DFT results

| crystal | symmetry | system | functional | remark | result |
|---|---|---|---|---|---|
| Sr8Pd2N (strontium palladium nitride) | C2/m | - | r2SCAN+rVV10 | - | E above hull 51 meV atom⁻¹; cohesive energy 3.05 eV per atom; total density of states (TDOS) at EF 0.58 per eV per atom; bare electronic specific heat coefficient γ 15.2 mJ/(mol K²); density 3.78 g/cm^3 |
| Ru3Ir2ZnSi4 (ruthenium iridium zinc silicide) | C2/m | - | a learned potential, quasi-harmonic to first order, at constant pressure, without any electrons' part, on a structure that the potential relaxed and DFT didn't | - | constant-pressure heat capacity at 300 K from a machine-learning potential 229 J/(mol K) |
| amorphous Ge21Se79 | - | - | r2SCAN+rVV10 | a learned potential made the glass | vibrational entropy S_vib at 300 K 4.98 k_B per atom; zero-point energy (ZPE) 27.4 meV atom⁻¹ |
| intermetallic ScPd2Cu | P4/mmm | - | GGA-PBEsol | - | frequency of the lowest Γ-point optical mode (negative values denote imaginary frequencies) 144.0 cm^-1; average linear thermal expansion coefficient at 300 K 11.62 ×10⁻⁶ K⁻¹; macroscopic Grüneisen parameter at 300 K 2.039; isobaric heat capacity Cp at T = 300 K 96.96 J/(mol K); entropy at 298.15 K 131.36 J/(mol K) |
| SnFe4C2Se | P-6m2 | on the lattice of V4SnC2Se | PBEsol+DMFT | - | γ 105.20 mJ/(mol K²) |
| V3Cr3Sb2 (vanadium chromium antimonide) | R32 | at 20 GPa | PBEsol+DMFT | - | γ 18.336 mJ/(mol K²) |
| Hf2TiMoN2 | Amm2 | - | PBEsol+DMFT | - | γ 7.674 mJ/(mol K²) |
| intermetallic ScTi2Ga2 | P4/mbm | - | r²SCAN | - | E above hull 94 meV atom⁻¹; cohesive energy 4.28 eV per atom; total density of states (TDOS) at EF 0.95 per eV per atom; bare electronic specific heat coefficient γ 11.25 mJ/(mol K²); density 5.24 g/cm^3 |
| intermetallic La4YPd15 | P4/mmm | - | r²SCAN | - | E above hull 0.0 meV atom⁻¹; cohesive energy 4.90 eV per atom; total density of states (TDOS) at EF 0.24 per eV per atom; bare electronic specific heat coefficient γ 11.6 mJ/(mol K²); density 10.19 g/cm^3 |
| ZnPSeS2 | C2/m | - | r2SCAN+rVV10 | - | vibrational contribution to the entropy at 50 K 18.5 J/(mol K); vibrational contribution to the entropy at 100 K 53.0 J/(mol K); vibrational contribution to the entropy at 200 K 110.5 J/(mol K); vibrational contribution to the entropy at 298 K 152.0 J/(mol K); vibrational contribution to the entropy at 600 K 233.0 J/(mol K); vibrational contribution to the entropy at 1000 K 295.5 J/(mol K) |
| Hf4FeIr3 | I4/mmm | - | r²SCAN | - | E above hull 46 meV atom⁻¹; cohesive energy 7.25 eV per atom; total density of states (TDOS) at EF 0.52 per eV per atom; bare electronic specific heat coefficient γ 9.76 mJ/(mol K²); density 16.35 g/cm^3; SOC-corrected formation energy -0.820 eV per atom |
| NiB | Cmcm | +4.5% shear strain between [010] and [100] | PBEsol+DMFT | - | γ 1.446 mJ/(mol K²) |
| TaTiRh2 | P4/mmm | - | PBEsol+DMFT | - | γ 11.492 mJ/(mol K²) |
| intermetallic CoCu14In | Amm2 | - | r²SCAN | - | E above hull 70 meV atom⁻¹; cohesive energy 3.79 eV per atom; total density of states (TDOS) at EF 0.31 per eV per atom; bare electronic specific heat coefficient γ 11.5 mJ/(mol K²); density 9.18 g/cm^3 |
| TiCr2Si6 (titanium chromium silicide) | C222 | - | r²SCAN | - | E above hull 73 meV atom⁻¹; cohesive energy 4.69 eV per atom; total density of states (TDOS) at EF 0.25 per eV per atom; bare electronic specific heat coefficient γ 5.40 mJ/(mol K²); density 4.75 g/cm^3 |
| Ca2IrPtZn | Imm2 | - | r²SCAN | - | E above hull 17 meV atom⁻¹; cohesive energy 4.41 eV per atom; total density of states (TDOS) at EF 0.29 per eV per atom; bare electronic specific heat coefficient γ 3.45 mJ/(mol K²); density 8.64 g/cm^3; SOC-corrected formation energy -0.698 eV per atom |